Simulation summary

HSE06 run on La3CrWO6S3 (11-20) surface [#176], half a plane of La termination above S, from the bulk band edges finished: valence band maximum below the vacuum level = 4.33 eV
r2SCAN+rVV10 run on CuHgInTe3 [Cc], (010) surface finished: valence band maximum below the vacuum level = 4.75 eV
r²SCAN run on Sc2In8O11 [I4/m], (121) surface finished: valence band maximum below the vacuum level = 5.37 eV
HSE06 run on PbS3 (102) surface [#11], Pb (out of PbS) termination above S (out of PbS) and S, from the bulk band edges finished: valence band maximum below the vacuum level = 4.60 eV
r²SCAN run on Ba2CuSi2O7 (001) surface [#113], 2 Ba termination above 2 O, from the bulk band edges finished: valence band maximum below the vacuum level = 2.49 eV
r²SCAN run on TiGe2O6 [C2/c], (100) surface, ending in 2 O over Ge, from the bulk band edges finished: valence band maximum below the vacuum level = 8.34 eV
HSE06 run on spinel zinc aluminum selenide (100) surface, half a plane of Zn termination above 2 Se, from the bulk band edges finished: valence band maximum below the vacuum level = 6.44 eV
LDA run on KCaAs (100) surface [#129], film thickness 7.6 Å finished: valence band maximum below the vacuum level = 3.70 eV
r²SCAN run on LiMgInMo3O12 [P-1], (001) surface, ending in 3 O over In, from the bulk band edges finished: valence band maximum below the vacuum level = 8.05 eV
HSE06 run on MgHg3S3Se (11-20) surface [#160], film thickness 4.2 Å finished: valence band maximum below the vacuum level = 6.25 eV
PBEsol run on CsCaSbBr6 (11-20) surface [#149], film thickness 7.3 Å finished: valence band maximum below the vacuum level = 6.65 eV
HSE06 run on CuZn2AlSe4 (101) surface [#121], half a plane of Cu termination above Se, from the bulk band edges finished: valence band maximum below the vacuum level = 5.98 eV
r²SCAN run on MgHgZn2S4 (001) surface [#121], half a plane of Zn termination above 2 S, from the bulk band edges finished: valence band maximum below the vacuum level = 6.05 eV
r²SCAN run on CaMn2P2 [I4/mmm], (103) surface, ending in Mn over P, from the bulk band edges finished: valence band maximum below the vacuum level = 3.64 eV
HSE06 run on YSc2InN4 (110) surface [#74], film thickness 11.5 Å finished: valence band maximum below the vacuum level = 4.25 eV
SG4 run on FrICl2 (11-20) surface [#166], film thickness 9.5 Å finished: valence band maximum below the vacuum level = 5.65 eV